Simulation summary

hexagonal TiP (titanium monophosphide) (P-6m2) | DFT (r2SCAN) | total magnetic moment 0.86 μB per formula unit